Calculated properties

- Cs$_{2}$AuICl$_{6}$ [I4/mmm, tetragonal]: r²SCAN+rVV10 shortest Au–Cl bond length 2.32 Å, shortest I–Cl bond length 2.59 Å, shortest Cs–Cl bond length 3.82 Å
- Sr$_{3}$Mn$_{2}$RuO$_{9}$ [P$\bar{3}$m1, trigonal]: r²SCAN+U shortest Mn–O bond length 1.92 Å, shortest Ru–O bond length 1.94 Å, shortest Sr–O bond length 2.71 Å
- YUC$_{2}$ [R$\bar{3}$m, rhombohedral]: r2SCAN meta-GGA shortest U–C bond length 2.43 Å, shortest Y–C bond length 2.63 Å
- CdGaSbS [R3m, rhombohedral]: r²SCAN+rVV10 shortest Ga–S bond length 2.33 Å, shortest Cd–S bond length 2.60 Å, shortest Ga–Sb bond length 2.60 Å
- C$_{16}$H$_{16}$ClNO$_{2}$S [P$\bar{1}$, triclinic]: r²SCAN+rVV10 shortest H–N bond length 1.01 Å, shortest C–H bond length 1.08 Å, distance between nearest carbon atoms 1.35 Å, shortest C–N bond length 1.36 Å, shortest O–S bond length 1.45 Å, shortest C–Cl bond length 1.74 Å
- DyIBr$_{2}$ [C2/m, monoclinic]: r²SCAN+rVV10 shortest Dy–Br bond length 2.79 Å, shortest Dy–I bond length 3.01 Å
- Sr(NH3)2Cl2 [C2/m]: r²SCAN+rVV10 shortest N–H bond length 1.02 Å, shortest H–Cl bond length 2.44 Å, shortest Sr–N bond length 2.64 Å
- Hf$_{4}$Sb$_{3}$ [I$\bar{4}$3d, cubic]: r2SCAN meta-GGA shortest Hf–Sb bond length 2.93 Å
- La4Pd12Cu [Im-3m]: r2SCAN meta-GGA shortest Pd–Cu bond length 2.47 Å, distance between nearest palladium atoms 2.80 Å, shortest La–Pd bond length 3.03 Å
- Hf$_{3}$Nb$_{2}$B$_{6}$ [Cmmm, orthorhombic]: r2SCAN meta-GGA distance between nearest boron atoms 1.85 Å, shortest Nb–B bond length 2.40 Å, shortest Hf–B bond length 2.48 Å
- FrBH$_{4}$ [F$\bar{4}$3m, cubic]: r2SCAN meta-GGA shortest B–H bond length 1.23 Å, shortest Fr–H bond length 3.20 Å
- K$_{2}$HgGeSe$_{4}$ [I$\bar{4}$2m, tetragonal]: r²SCAN+rVV10 shortest Ge–Se bond length 2.38 Å, shortest Hg–Se bond length 2.71 Å, shortest K–Se bond length 3.31 Å
- C$_{12}$H$_{16}$Cl$_{4}$N$_{2}$O$_{6}$Pd [P$\bar{1}$, triclinic]: r²SCAN+rVV10 shortest Pd–Cl bond length 2.32 Å
- Cs$_{2}$Mg(SeO$_{4}$)$_{2}$·6H$_{2}$O [P2$_{1}$/c, monoclinic]: r2SCAN meta-GGA shortest H–O bond length 0.98 Å, shortest Se–O bond length 1.64 Å, shortest Mg–O bond length 2.05 Å, shortest Cs–O bond length 3.06 Å
- Cu$_{2}$ZnGeTe$_{3}$S [Cm, monoclinic]: r²SCAN+rVV10 shortest Cu–S bond length 2.26 Å, shortest Ge–S bond length 2.32 Å, shortest Zn–S bond length 2.37 Å, shortest Cu–Te bond length 2.54 Å
- Ba$_{11}$Ir$_{4}$O$_{24}$ [I4$_{1}$/a, tetragonal]: r2SCAN meta-GGA shortest Ir–O bond length 1.89 Å, shortest Ba–O bond length 2.54 Å
- Ba$_{3}$Fe$_{2}$ZrO$_{8}$ [P$\bar{3}$m1, trigonal]: r²SCAN+U shortest Fe–O bond length 1.79 Å, shortest Zr–O bond length 2.10 Å, shortest Ba–O bond length 2.41 Å
- ScV$_{2}$ [I4/mmm, tetragonal]: r2SCAN meta-GGA distance between nearest vanadium atoms 2.55 Å, shortest Sc–V bond length 2.96 Å
- CuFeF$_{6}$ [Fm$\bar{3}$m, cubic]: r²SCAN+U shortest Cu–F bond length 1.88 Å, shortest Fe–F bond length 1.90 Å
- MgIn$_{3}$Bi [P$\bar{1}$, triclinic]: r²SCAN+rVV10 shortest Mg–In bond length 3.12 Å, shortest Mg–Bi bond length 3.13 Å, distance between nearest indium atoms 3.14 Å
- VNi6Pt2 [C2/m]: r2SCAN meta-GGA distance between nearest nickel atoms 2.43 Å, shortest V–Pt bond length 2.54 Å
- BaAg$_{2}$BiP [P4/nmm, tetragonal]: r²SCAN+rVV10 shortest Ag–P bond length 2.45 Å, shortest Ag–Bi bond length 3.00 Å, shortest Ba–Ag bond length 3.40 Å
- AuSn$_{5}$Se$_{4}$ [I4/mmm, tetragonal]: r²SCAN+rVV10 shortest Au–Sn bond length 2.80 Å, shortest Sn–Se bond length 2.90 Å
- Sr2MgIr4Ga3 [P-4m2]: r2SCAN meta-GGA shortest Ir–Ga bond length 2.50 Å, shortest Mg–Ir bond length 2.58 Å, shortest Sr–Ga bond length 3.28 Å